Computed values

Compound & Symmetry & Functional & Result \\
\hline
C₆H₁₁AlCl₂O & #2 & r²SCAN+rVV10 & volume of the unit cell 424.6 Å³; number of formula units Z 2 \\
MgMo2N2S2 & P-3m1 & HSE & volume of the unit cell 98.28 Å³; number of atoms in the cell 7 \\